Calculated properties

Compound & Symmetry & Case & Theory & Remark & Result \\
\hline
AlAuTe₂ & Cc & - & r²SCAN+rVV10 shifted to the HSE06 gap & - & theoretical excess of the optical onset over the energy gap 0.74 eV; E_onset (direct absorption, α = 10/μm) 2.78 eV; coefficient of direct absorption for 589 nm light 0.22 per μm; maximum theoretical PV efficiency for a 0.5-micrometer-thick absorber (direct absorption only) 11.7 % \\
BiOF (001) covered by NbP (001) & - & - & r²SCAN+rVV10 & - & closest atomic contact across the interface 2.06 Å \\
Cu₆YO₈ & Fm-3m & dilute Ca dopant & r²SCAN & it replaces Y; with a chemical potential of -8.09 eV for the replaced atom & ΔH_sol (elemental solute reference) -4.83 eV \\
MnFe₃Cr₂P₆O₂₄ & P1 & - & r²SCAN+U shifted to the HSE06 gap & - & E_onset (direct absorption, α = 1/μm) 3.76 eV; theoretical excess of the optical onset over the energy gap 0.80 eV; E_onset (direct absorption, α = 10/μm) 4.67 eV; coefficient of direct absorption for 589 nm light 0.00 per μm; maximum theoretical PV efficiency for a 0.5-micrometer-thick absorber (direct absorption only) 1.0 % \\